Computed values

Task: estimate the r2SCAN meta-GGA result for Zr3CuZn8 in R3m, no. 160.
Answer: energy above hull 84 meV/atom, cohesive energy 2.96 eV/atom, states at Fermi level 0.36 per eV per atom, unenhanced Sommerfeld coefficient 10.3 mJ/(mol K²) and density 7.52 g/cm³

Task: estimate the r2SCAN meta-GGA result for HfPdGa in P-62c, no. 190.
Answer: energy above hull 5 meV/atom, cohesive energy 5.18 eV/atom, states at Fermi level 0.34 per eV per atom, unenhanced Sommerfeld coefficient 2.43 mJ/(mol K²), density 11.52 g/cm³ and formation energy with spin-orbit coupling -0.749 eV/atom

Task: estimate the PBEsol+DMFT result for Y5Ti3N8 in R-3m, no. 166.
Answer: electronic heat capacity coefficient γ 13.57 mJ/(mol K²)

Q: What does r2SCAN meta-GGA give for LaHfCuAs3 in P21/m, no. 11?
A: The energy above hull is 23 meV/atom, the cohesive energy is 4.82 eV/atom, the states at Fermi level is 0.38 per eV per atom, the unenhanced Sommerfeld coefficient is 5.34 mJ/(mol K²), the density is 7.44 g/cm³ and the formation energy with spin-orbit coupling is -1.025 eV/atom.

Q: What does r2SCAN meta-GGA give for Fe2Rh2Pt5 in Fmmm, no. 69?
A: The energy above hull is 27 meV/atom, the cohesive energy is 5.63 eV/atom, the states at Fermi level is 0.69 per eV per atom, the unenhanced Sommerfeld coefficient is 14.58 mJ/(mol K²), the density is 16.53 g/cm³ and the formation energy with spin-orbit coupling is -0.214 eV/atom.

Task: estimate the PBEsol+DMFT result for CuAgAu2O4 in P21/m, no. 11.
Answer: electronic heat capacity coefficient γ 6.208 mJ/(mol K²)

Task: estimate the r2SCAN meta-GGA result for SrCa3Ge2 in Pmc21.
Answer: isochoric heat capacity (50 K) 57.0 J/(mol K), isochoric heat capacity (100 K) 109.2 J/(mol K), isochoric heat capacity (200 K) 137.4 J/(mol K), isochoric heat capacity (298 K) 144.0 J/(mol K), isochoric heat capacity (600 K) 148.2 J/(mol K) and isochoric heat capacity (1000 K) 149.4 J/(mol K)

Q: What does r2SCAN meta-GGA give for YTi4Ru5 in P4/mmm, no. 123?
A: The energy above hull is 31 meV/atom, the cohesive energy is 6.14 eV/atom, the states at Fermi level is 0.27 per eV per atom, the unenhanced Sommerfeld coefficient is 6.3 mJ/(mol K²) and the density is 8.48 g/cm³.

Q: What does PBEsol+DMFT give for Hf2MoCo6Al3 in P4/mmm, no. 123 (+3.6% (001) biaxial strain, out-of-plane dimension fixed)?
A: The electronic heat capacity coefficient γ is 66.05 mJ/(mol K²).

Q: What does r2SCAN meta-GGA give for NbPd9Ag2 in P4/mmm, no. 123?
A: The energy above hull is 44 meV/atom, the cohesive energy is 4.29 eV/atom, the states at Fermi level is 0.72 per eV per atom, the unenhanced Sommerfeld coefficient is 20.4 mJ/(mol K²) and the density is 11.36 g/cm³.

Task: estimate the PBEsol+DMFT result for NbCu4 in I4/m, no. 87.
Answer: electronic heat capacity coefficient γ 9.245 mJ/(mol K²)

Task: estimate the r2SCAN meta-GGA result for NbIrPb in F-43m, no. 216.
Answer: lowest optical phonon at the zone centre (negative if imaginary) 157.1 cm⁻¹, mean linear thermal expansion coefficient at 300 K 6.596 10⁻⁶/K, mean Grüneisen parameter at 300 K 1.801, heat capacity at constant pressure at 300 K 72.27 J/(mol K) and entropy at 298.15 K 109.41 J/(mol K)